Calculated properties

compound & space group & system & theory & remark & result \\
\hline
Cl as an interstitial at the interface of Mo(110) on 4H-SiC(0001) & - & 1.22×10¹⁴ per cm² & r²SCAN & another sort of site lies lower; an idealized interface; this method failed its lab check on Si and Ge & n-SBH shift relative to the undoped interface -0.33 eV \\
YWGe3 & P6_3/mmc, no. 194 & - & r²SCAN & - & principal EFG component Vzz at the Y site -2.18 ×10²¹ V/m²; EFG asymmetry parameter η at the Y site 0.00; principal EFG component Vzz at the W site -17.6 ×10²¹ V/m²; EFG asymmetry parameter η at the W site 0.00; principal EFG component Vzz at the Ge site 5.30 ×10²¹ V/m²; EFG asymmetry parameter η at the Ge site 0.02 \\
KBaScF6 & P-31c, no. 163 & - & r²SCAN & - & principal EFG component Vzz at the F site 2.72 ×10²¹ V/m²; EFG asymmetry parameter η at the F site 0.43 \\
BaGeTeO6 & P312, no. 149 & point defect Te_i & r²SCAN with HSE06 band edges & - & trap level Et − Ev (1+/0) 3.27 eV; trap depth Ec − Et (1+/0) 1.76 eV \\